{"formula": "Mg2BiAsP2", "sg": "P1", "xc": "HSE06", "mean distance from Bi to its 2 nearest neighbours [Å]": 2.700}